Calculated properties

compound & space group & method & result & lab value \\
\hline
BaMgPd & Cmcm & r2SCAN+rVV10 & convex hull distance ΔE_hull 51 meV/atom; E_coh 3.26 eV per atom; DOS at the Fermi level 0.59 per eV per atom; Sommerfeld parameter γ from the bare DOS at EF 4.17 mJ/(mol K²); volumetric mass density 4.83 g/cm³ & - \\
Ni2TiGe & P63/mmc & DFT-r2SCAN & convex hull distance ΔE_hull 44 meV/atom; E_coh 5.01 eV per atom; DOS at the Fermi level 0.80 per eV per atom; Sommerfeld parameter γ from the bare DOS at EF 7.56 mJ/(mol K²); volumetric mass density 7.65 g/cm³ & - \\
BaCaF & P4/nmm & r2SCAN+rVV10 & convex hull distance ΔE_hull 55 meV/atom; E_coh 3.87 eV per atom; DOS at the Fermi level 0.27 per eV per atom; Sommerfeld parameter γ from the bare DOS at EF 1.95 mJ/(mol K²); volumetric mass density 3.17 g/cm³ & - \\
Zn6Ga12Sn & R-3m & DFT-r2SCAN & convex hull distance ΔE_hull 99 meV/atom; E_coh 2.33 eV per atom; DOS at the Fermi level 0.35 per eV per atom; Sommerfeld parameter γ from the bare DOS at EF 15.6 mJ/(mol K²); volumetric mass density 6.51 g/cm³; SOC-corrected formation energy 0.100 eV per atom & - \\
Y2ScSe3 & Immm & DFT-r2SCAN & convex hull distance ΔE_hull 26 meV/atom; E_coh 5.23 eV per atom; DOS at the Fermi level 0.53 per eV per atom; Sommerfeld parameter γ from the bare DOS at EF 7.50 mJ/(mol K²); volumetric mass density 5.59 g/cm³ & - \\
Cr2Ru5 & C2/c & DFT-r2SCAN & convex hull distance ΔE_hull 67 meV/atom; E_coh 5.43 eV per atom; DOS at the Fermi level 0.93 per eV per atom; Sommerfeld parameter γ from the bare DOS at EF 15.40 mJ/(mol K²); volumetric mass density 10.84 g/cm³ & - \\
TaVW4Mo2 & P-4m2 & DFT-r2SCAN & convex hull distance ΔE_hull 21 meV/atom; E_coh 7.07 eV per atom; DOS at the Fermi level 0.41 per eV per atom; Sommerfeld parameter γ from the bare DOS at EF 7.68 mJ/(mol K²); volumetric mass density 15.3 g/cm³; SOC-corrected formation energy -0.092 eV per atom & - \\
ZrNiGe2 & P4/nmm & DFT-r2SCAN & convex hull distance ΔE_hull 49 meV/atom; E_coh 5.12 eV per atom; DOS at the Fermi level 0.54 per eV per atom; Sommerfeld parameter γ from the bare DOS at EF 5.08 mJ/(mol K²); volumetric mass density 7.58 g/cm³ & - \\
Hf2Cu3 & I4/mmm & DFT-r2SCAN & convex hull distance ΔE_hull 67 meV/atom; E_coh 5.00 eV per atom; DOS at the Fermi level 0.49 per eV per atom; Sommerfeld parameter γ from the bare DOS at EF 5.75 mJ/(mol K²); volumetric mass density 11.67 g/cm³; SOC-corrected formation energy -0.124 eV per atom & - \\
La6Ag5Sb & Immm & DFT-r2SCAN & convex hull distance ΔE_hull 55 meV/atom; E_coh 3.80 eV per atom; DOS at the Fermi level 0.94 per eV per atom; Sommerfeld parameter γ from the bare DOS at EF 26.6 mJ/(mol K²); volumetric mass density 7.30 g/cm³; SOC-corrected formation energy -0.426 eV per atom & - \\
La3Mg5 & Cmmm & DFT-r2SCAN & convex hull distance ΔE_hull 66 meV/atom; E_coh 2.62 eV per atom; DOS at the Fermi level 0.81 per eV per atom; Sommerfeld parameter γ from the bare DOS at EF 15.28 mJ/(mol K²); volumetric mass density 3.76 g/cm³ & - \\
Zr2AlSi & P21/m & DFT-r2SCAN & convex hull distance ΔE_hull 23 meV/atom; E_coh 5.69 eV per atom; DOS at the Fermi level 0.46 per eV per atom; Sommerfeld parameter γ from the bare DOS at EF 4.32 mJ/(mol K²); volumetric mass density 5.24 g/cm³ & - \\
Sc14HfTi & Amm2 & DFT-r2SCAN & convex hull distance ΔE_hull 31 meV/atom; E_coh 4.19 eV per atom; DOS at the Fermi level 0.88 per eV per atom; Sommerfeld parameter γ from the bare DOS at EF 33.1 mJ/(mol K²); volumetric mass density 3.67 g/cm³; SOC-corrected formation energy 0.029 eV per atom & - \\
W3FeB4 & Pmm2 & DFT-r2SCAN & convex hull distance ΔE_hull 48 meV/atom; E_coh 6.99 eV per atom; DOS at the Fermi level 0.25 per eV per atom; Sommerfeld parameter γ from the bare DOS at EF 4.64 mJ/(mol K²); volumetric mass density 13.63 g/cm³; SOC-corrected formation energy -0.308 eV per atom & - \\
YbPu(BO3)2 & R-3 & DFT-r2SCAN & convex hull distance ΔE_hull 6 meV/atom; E_coh 6.61 eV per atom; DOS at the Fermi level 0.85 per eV per atom; Sommerfeld parameter γ from the bare DOS at EF 20.1 mJ/(mol K²); volumetric mass density 7.22 g/cm³; SOC-corrected formation energy -3.142 eV per atom & - \\
Y3Ir2AuZn3 & P-62m & DFT-r2SCAN & convex hull distance ΔE_hull 8 meV/atom; E_coh 4.57 eV per atom; DOS at the Fermi level 0.50 per eV per atom; Sommerfeld parameter γ from the bare DOS at EF 10.71 mJ/(mol K²); volumetric mass density 9.93 g/cm³; SOC-corrected formation energy -0.736 eV per atom & - \\
WCrAl2 & F-43m & DFT-r2SCAN & convex hull distance ΔE_hull 171 meV/atom; E_coh 4.68 eV per atom; DOS at the Fermi level 0.08 per eV per atom; Sommerfeld parameter γ from the bare DOS at EF 0.76 mJ/(mol K²); volumetric mass density 8.76 g/cm³; SOC-corrected formation energy -0.005 eV per atom & - \\
Ca3Ni8In & R3m & DFT-r2SCAN & convex hull distance ΔE_hull 29 meV/atom; E_coh 3.97 eV per atom; DOS at the Fermi level 0.57 per eV per atom; Sommerfeld parameter γ from the bare DOS at EF 16.2 mJ/(mol K²); volumetric mass density 6.68 g/cm³ & - \\
Pu2TcAu & P4/mmm & DFT-r2SCAN & convex hull distance ΔE_hull 39 meV/atom; E_coh 4.34 eV per atom; DOS at the Fermi level 1.27 per eV per atom; Sommerfeld parameter γ from the bare DOS at EF 11.96 mJ/(mol K²); volumetric mass density 15.14 g/cm³; SOC-corrected formation energy -0.300 eV per atom & - \\
Nb9PdAs7 & P-6 & DFT-r2SCAN & convex hull distance ΔE_hull 36 meV/atom; E_coh 5.51 eV per atom; DOS at the Fermi level 0.43 per eV per atom; Sommerfeld parameter γ from the bare DOS at EF 17.2 mJ/(mol K²); volumetric mass density 8.45 g/cm³ & - \\
Ru7IrO16 & Immm & DFT-r2SCAN & convex hull distance ΔE_hull 0.0 meV/atom; E_coh 5.19 eV per atom; DOS at the Fermi level 0.35 per eV per atom; Sommerfeld parameter γ from the bare DOS at EF 19.7 mJ/(mol K²); volumetric mass density 7.62 g/cm³; SOC-corrected formation energy -1.172 eV per atom & - \\
MgIn4Sn4 & I4/mmm & DFT-r2SCAN & convex hull distance ΔE_hull 118 meV/atom; E_coh 2.63 eV per atom; DOS at the Fermi level 0.45 per eV per atom; Sommerfeld parameter γ from the bare DOS at EF 9.54 mJ/(mol K²); volumetric mass density 6.76 g/cm³; SOC-corrected formation energy 0.076 eV per atom & - \\
NbCoPd & Cmcm & DFT-r2SCAN & convex hull distance ΔE_hull 26 meV/atom; E_coh 5.32 eV per atom; DOS at the Fermi level 0.56 per eV per atom; Sommerfeld parameter γ from the bare DOS at EF 3.93 mJ/(mol K²); volumetric mass density 9.91 g/cm³ & - \\
CaAg11Zn & C2/m & DFT-r2SCAN & convex hull distance ΔE_hull 19 meV/atom; E_coh 2.77 eV per atom; DOS at the Fermi level 0.29 per eV per atom; Sommerfeld parameter γ from the bare DOS at EF 9.0 mJ/(mol K²); volumetric mass density 8.87 g/cm³ & - \\
V4AlC3 MAX phase & P63/mmc & DFT-r2SCAN & convex hull distance ΔE_hull 13 meV/atom; E_coh 6.25 eV per atom; DOS at the Fermi level 0.39 per eV per atom; Sommerfeld parameter γ from the bare DOS at EF 7.36 mJ/(mol K²); volumetric mass density 5.33 g/cm³ & density = 5.16 g/cm³ (theoretical density from lattice parameters) \\
La3IrS2 & Immm & r2SCAN+rVV10 & convex hull distance ΔE_hull 31 meV/atom; E_coh 6.27 eV per atom; DOS at the Fermi level 0.69 per eV per atom; Sommerfeld parameter γ from the bare DOS at EF 9.78 mJ/(mol K²); volumetric mass density 7.13 g/cm³; SOC-corrected formation energy -1.854 eV per atom & - \\
WMnP & P21/m & DFT-r2SCAN & convex hull distance ΔE_hull 127 meV/atom; E_coh 5.15 eV per atom; DOS at the Fermi level 0.61 per eV per atom; Sommerfeld parameter γ from the bare DOS at EF 4.29 mJ/(mol K²); volumetric mass density 11.9 g/cm³; SOC-corrected formation energy -0.273 eV per atom & - \\
Ba2Pd2Ga & Fdd2 & DFT-r2SCAN & convex hull distance ΔE_hull 20 meV/atom; E_coh 3.66 eV per atom; DOS at the Fermi level 0.65 per eV per atom; Sommerfeld parameter γ from the bare DOS at EF 7.65 mJ/(mol K²); volumetric mass density 6.92 g/cm³ & - \\
Ca2Cu2Al3 & C2/m & DFT-r2SCAN & convex hull distance ΔE_hull 16 meV/atom; E_coh 3.56 eV per atom; DOS at the Fermi level 0.40 per eV per atom; Sommerfeld parameter γ from the bare DOS at EF 6.65 mJ/(mol K²); volumetric mass density 3.49 g/cm³ & - \\
Sc2Cu4ZnGa3 & P-4m2 & DFT-r2SCAN & convex hull distance ΔE_hull 81 meV/atom; E_coh 3.69 eV per atom; DOS at the Fermi level 0.57 per eV per atom; Sommerfeld parameter γ from the bare DOS at EF 13.6 mJ/(mol K²); volumetric mass density 6.61 g/cm³ & - \\
KCoTc2O8 & P-3 & r2SCAN+U & convex hull distance ΔE_hull 74 meV/atom; DOS at the Fermi level 0.41 per eV per atom; Sommerfeld parameter γ from the bare DOS at EF 11.5 mJ/(mol K²); volumetric mass density 3.75 g/cm³ & - \\
BaPdZn3 & Pm-3m & DFT-r2SCAN & convex hull distance ΔE_hull 74 meV/atom; E_coh 2.46 eV per atom; DOS at the Fermi level 0.37 per eV per atom; Sommerfeld parameter γ from the bare DOS at EF 4.30 mJ/(mol K²); volumetric mass density 6.24 g/cm³ & - \\